Calculated properties

PBEsol predicts that Co2GaGe2 (space group No. 164) has a cell volume V of 66.80 Å³ and a number of formula units Z of 1.